Computed values

Calculations on FeB-type titanium monoboride with DFT-r2SCAN yield a resistivity rise at 300 K of 0.47 % per K, a resistivity at 77 K of 0.73 μΩ cm, a resistivity of 8nm wire along best of three axes at 300 K of 15 μΩ cm, a current weighted mean free path at 300 K of 7.3 nm, a Drude lifetime at 300 K of 15 fs and an electronic thermal conductivity by Wiedemann Franz at 300 K of 46 W/(m K).

With DFT-r2SCAN, we obtain for ZnGa2GeN4 (I-42m, No. 121) a highest mode slope of 4.8 cm-1/GPa, a highest mode Gruneisen parameter of 1.27, a least Gruneisen parameter of modes from 50 cm-1 of 0.37 and a bulk modulus of 193 GPa.

With r²SCAN+rVV10, we obtain for delafossite PtCoO2(0001) on a cubic Rb2PbCl6(111) substrate (remark: this method failed a lab check: work of separation) a work of separation of 2.13 J/m².

With DFT-r2SCAN, we obtain for Fe2Ni5Zn (I4/mmm, No. 139) a shear modulus of 80.5 GPa, a Young's modulus of 211 GPa, a Poisson ratio of 0.31, a density of 8.80 g/cm³, a hydrostatic bulk modulus of 189 GPa and a universal anisotropy index of 1.4.

With EAM (force field), we obtain for TiMo6 (Fmmm, No. 69) (remark: without LO-TO splitting) a highest zone-center phonon frequency of 287 cm⁻¹.

Calculations on La2IrAl8 (P4/mmm) with DFT-r2SCAN yield a plasma frequency of 4.60 eV, a rms Fermi velocity of 7.45 ×10⁵ m/s, a resistivity times mean free path of 18.1 ×10⁻¹⁶ Ω m², a lowest plasma frequency of 3.09 eV, a highest plasma frequency of 5.19 eV and a resistivity times mean free path along best axis of 14.6 ×10⁻¹⁶ Ω m².

With r²SCAN shifted to the HSE06 gap, we obtain for YNb3S6 (P63/mcm, No. 193) a refractive index at 589 nm (across c) of 5.00 and a refractive index at 589 nm (along c) of 3.36.

Calculations on SnSbAsSe (R3m, No. 160) with r²SCAN and r²SCAN+rVV10 (remark: has imaginary modes) yield an electronic permittivity of 7.75, a refractive index of 2.78, a birefringence of 0.928, a reflectance below the gap of 0.222, an electronic polarisability of 23.4 Å³ per formula unit and a highest polar longitudinal frequency of 255 cm-1.

With DFT-r2SCAN, we obtain for Mg4RhNi (P4/mmm, No. 123) a density of states within about 0.4 eV of the Fermi level of 0.388 states/eV per atom.

With DFT-HSE06, we obtain for a statistically disordered mixed crystal of Cu2ZnSn0.875Ge0.125S4 (I-4, No. 82) a theoretical band gap with spin-orbit coupling of 1.36 eV and a theoretical gap bowing of 0.19 eV.

With r²SCAN+rVV10, we obtain for Rb2Bi2PaS6 (C2/m, No. 12) a net magnetic moment of 0.1 μB per atom.

Calculations on K3Zn2F9 (P-3m1, No. 164) with DFT-r2SCAN yield a wavelength (dip in reflectance) of 550 nm and a reflectance (dip in reflectance) of 1 %.

Calculations on CuSc2O3(TeO3) (P21/c) with DFT-r2SCAN yield a volume of 12 Å³ per atom.

Calculations on a (010) slab of Pt2GeP2S (Pc, No. 7) with DFT-r2SCAN yield a surface ionization energy of 5.4 eV.

Calculations on mobile holes (h⁺) in rock-salt lanthanum monoarsenide with HSE06 + spin-orbit coupling yield a Seebeck coefficient at 300 K (doping 1e+18 per cm³) of -34 μV/K, a Seebeck coefficient at 300 K (doping 1e+19 per cm³) of -27 μV/K, a Seebeck coefficient at 300 K (doping 1e+20 per cm³) of 43 μV/K and a Seebeck coefficient at 300 K (doping 1e+21 per cm³) of 45 μV/K.

With r²SCAN+rVV10 with HSE06 band edges, we obtain for trigonal ZrTe2(0001) on a tetragonal SnO2(100) substrate, lattice match 2 (remark: this method failed a lab check: a barrier's change between two metals on one substrate) an electron barrier of -0.244 eV and a hole barrier of 3.10 eV.

Calculations on Sr2Ir2Ga (C2/c, No. 15) with DFT-r2SCAN yield a reflectance (450 nm) of 43 %, a reflectance (550 nm) of 46 %, a reflectance (633 nm) of 44 % and a reflectance (650 nm) of 44 %.

Calculations on Ni6Al3Si (P21/m, No. 11) with DFT-r2SCAN yield a states at the Fermi level per eV per atom of its element (Ni 3d) of 0.58, a states at the Fermi level per eV per atom of its element (Al 3p) of 0.26 and a states at the Fermi level per eV per atom of its element (Si 3p) of 0.27.

With DFT-r2SCAN, we obtain for a (001) slab of V12CrSi3 (Pmmm, No. 47) (V termination above V2Si) a work function of 3.4 eV.

With mBJ, we obtain for KCu3Se2 (P-3m1, No. 164) a hole mass (harmonic mean over directions) of 0.751 m_e.

Calculations on BaSrMn2O5 (P4/mmm, No. 123) (at 600 K) with r²SCAN+U yield a cubic forces at classical thermal displacements percent of harmonic of 23, a four phonon percent of heat carrying phonons scattering of 10 and a tunnelling percent of conductivity of 9.

With HSE06 + spin-orbit coupling, we obtain for mobile holes (h⁺) in Ba2CaS3 (P-3m1, No. 164) a Seebeck coefficient at 600 K (doping 1e+18 per cm³) of 662 μV/K, a Seebeck coefficient at 600 K (doping 1e+19 per cm³) of 465 μV/K, a Seebeck coefficient at 600 K (doping 1e+20 per cm³) of 278 μV/K and a Seebeck coefficient at 600 K (doping 1e+21 per cm³) of 131 μV/K.

With DFT-r2SCAN, we obtain for PdO2 (Pbcn) a volume of 10 Å³ per atom.

Calculations on Ti3Cu2Au2 (I4/mmm) with DFT-r2SCAN yield a shear modulus of 71.0 GPa, a Young's modulus of 185 GPa, a Poisson ratio of 0.30, a density of 10.3 g/cm³, a hydrostatic bulk modulus of 157 GPa and a universal anisotropy index of 1.1.

With DFT-r2SCAN, we obtain for NiAsTe (P21/c, No. 14) a formation energy of -0.2 eV per atom.

Calculations on Zn3ScAlO6 (R3m, No. 160) with DFT-r2SCAN yield an electronic permittivity of 3.82, an ionic permittivity of 7.44, a refractive index of 1.95, a birefringence of 0.038, a reflectance below the gap of 0.104 and an electronic polarisability of 14.2 Å³ per formula unit.

Calculations on BaAuSb (P63/mmc, No. 194) with DFT-r2SCAN yield a shear modulus of 30 GPa and a Young's modulus of 74 GPa.

With r²SCAN shifted to the HSE06 gap, we obtain for AlTiTaO6 (P42nm, No. 102) a refractive index at long wavelengths of 2.18, an electronic permittivity of 4.75, a refractive index at 589 nm of 2.25, a birefringence at long wavelengths of 0.136, a birefringence at 589 nm of 0.145 and a Abbe number of 24.

With derived from HSE06, and from the study of doping limits (r²SCAN+rVV10, against HSE06's band edges), we obtain for BaWS4 (I41/acd, No. 142) a span between the two doping limits of 2.08 eV.

Calculations on a (10-12) slab of SrCaCu2As2 (P-3m1, No. 164) (As termination above Cu) with DFT-r2SCAN yield a surface energy of 0.9 J/m².

Calculations on YScV2O8 (I-4m2, No. 119) (at 300 K) with DFT-r2SCAN yield a frequency below which heat is carried (50%) of 87 cm-1 and a frequency below which heat is carried (90%) of 321 cm-1.

With DFT-r2SCAN, we obtain for Co4Ni4Ir (I4/mmm, No. 139) a nearest neighbours (Co–Co) of 2.39 Å, a nearest neighbours (Ni–Ni) of 2.46 Å and a nearest neighbours (Co–Ir) of 2.53 Å.